intermetallic PdPtCuIn in Pmmm, orthorhombic was studied in r²SCAN, where its energy above the hull (EAH) equals 17 meV/atom, its energy of cohesion equals 4.45 eV/atom, its DOS at EF equals 0.21 per eV per atom, its bare electronic specific heat coefficient γ equals 2.04 mJ/(mol K²), its theoretical density equals 13 g/cm^3 and its formation energy with SOC equals -0.417 eV/atom.
HfMnGe in P4/nmm was studied in r²SCAN, where its energy above the hull (EAH) equals 53 meV/atom, its energy of cohesion equals 5.07 eV/atom, its DOS at EF equals 0.57 per eV per atom, its bare electronic specific heat coefficient γ equals 4.05 mJ/(mol K²), its theoretical density equals 10.12 g/cm^3 and its formation energy with SOC equals -0.580 eV/atom.
Sc3SnCN in P-3m1 was studied in r²SCAN, where its energy above the hull (EAH) equals 80 meV/atom, its energy of cohesion equals 5.79 eV/atom, its DOS at EF equals 0.33 per eV per atom, its bare electronic specific heat coefficient γ equals 4.68 mJ/(mol K²), its theoretical density equals 4.88 g/cm^3 and its formation energy with SOC equals -1.170 eV/atom.
Ca2CoSi2 in C2/m was studied in r²SCAN, where its energy above the hull (EAH) equals 106 meV/atom, its energy of cohesion equals 4.10 eV/atom, its DOS at EF equals 0.44 per eV per atom, its bare electronic specific heat coefficient γ equals 5.20 mJ/(mol K²) and its theoretical density equals 3.26 g/cm^3.
Within r²SCAN, La2MnPd9 in P4/mmm is found to have an energy above the hull (EAH) of 31 meV/atom, an energy of cohesion of 4.64 eV/atom, a DOS at EF of 0.50 per eV per atom, a bare electronic specific heat coefficient γ of 14.3 mJ/(mol K²) and a theoretical density of 10.28 g/cm^3.
Within r²SCAN, Sc2AgAu2 in P4/mbm is found to have an energy above the hull (EAH) of 47 meV/atom, an energy of cohesion of 4.22 eV/atom, a DOS at EF of 0.57 per eV per atom, a bare electronic specific heat coefficient γ of 6.70 mJ/(mol K²), a theoretical density of 9.97 g/cm^3 and a formation energy with SOC of -0.704 eV/atom.
NiRh4Zn3 in Pmmm was studied in r²SCAN, where its energy above the hull (EAH) equals 32 meV/atom, its energy of cohesion equals 4.15 eV/atom, its DOS at EF equals 0.61 per eV per atom, its bare electronic specific heat coefficient γ equals 11.44 mJ/(mol K²) and its theoretical density equals 10.55 g/cm^3.
Sr2NbO4 in I4/mmm was studied in r²SCAN, where its energy above the hull (EAH) equals 28 meV/atom, its energy of cohesion equals 6.10 eV/atom, its DOS at EF equals 0.24 per eV per atom, its bare electronic specific heat coefficient γ equals 3.92 mJ/(mol K²) and its theoretical density equals 5.40 g/cm^3.
Within r²SCAN, intermetallic Ca7In2Ga in C2/c, monoclinic is found to have an energy above the hull (EAH) of 68 meV/atom, an energy of cohesion of 2.58 eV/atom, a DOS at EF of 0.45 per eV per atom, a bare electronic specific heat coefficient γ of 10.7 mJ/(mol K²) and a theoretical density of 2.90 g/cm^3.
Y3MgAgAu2Al2 in Amm2, orthorhombic was studied in r²SCAN, where its energy above the hull (EAH) equals 13 meV/atom, its energy of cohesion equals 4.13 eV/atom, its DOS at EF equals 0.55 per eV per atom, its bare electronic specific heat coefficient γ equals 11.61 mJ/(mol K²), its theoretical density equals 7.25 g/cm^3 and its formation energy with SOC equals -0.710 eV/atom.
Y2Ni2Ga in C2/c was studied in r²SCAN, where its energy above the hull (EAH) equals 0.0 meV/atom, its energy of cohesion equals 4.63 eV/atom, its DOS at EF equals 0.72 per eV per atom, its bare electronic specific heat coefficient γ equals 8.55 mJ/(mol K²) and its theoretical density equals 6.60 g/cm^3.
FeB-type LaCu was studied in r²SCAN, where its energy above the hull (EAH) equals 0.0 meV/atom, its energy of cohesion equals 4.08 eV/atom, its DOS at EF equals 0.60 per eV per atom, its bare electronic specific heat coefficient γ equals 2.84 mJ/(mol K²) and its theoretical density equals 6.84 g/cm^3.
Within r²SCAN, the calcium hafnium titanium arsenide Ca3Hf2TiAs6 in C2/m, monoclinic is found to have an energy above the hull (EAH) of 7 meV/atom, an energy of cohesion of 4.70 eV/atom, a DOS at EF of 0.15 per eV per atom, a bare electronic specific heat coefficient γ of 4.1 mJ/(mol K²), a theoretical density of 6.06 g/cm^3 and a formation energy with SOC of -1.293 eV/atom.
Within r²SCAN, the cerium nickel phosphide Ce9Ni26P12 in P-6m2, hexagonal is found to have an energy above the hull (EAH) of 40 meV/atom, an energy of cohesion of 5.03 eV/atom, a DOS at EF of 0.83 per eV per atom, a bare electronic specific heat coefficient γ of 92.1 mJ/(mol K²) and a theoretical density of 7.82 g/cm^3.
Within r²SCAN, intermetallic Ni5Pd4Pt in P4/mmm, tetragonal is found to have an energy above the hull (EAH) of 49 meV/atom, an energy of cohesion of 4.53 eV/atom, a DOS at EF of 1.24 per eV per atom, a bare electronic specific heat coefficient γ of 29.1 mJ/(mol K²), a theoretical density of 11.72 g/cm^3 and a formation energy with SOC of 0.003 eV/atom.
Within r²SCAN, intermetallic Au4Zn3 in I4/mmm, tetragonal is found to have an energy above the hull (EAH) of 40 meV/atom, an energy of cohesion of 2.76 eV/atom, a DOS at EF of 0.28 per eV per atom, a bare electronic specific heat coefficient γ of 4.55 mJ/(mol K²), a theoretical density of 14.34 g/cm^3 and a formation energy with SOC of -0.172 eV/atom.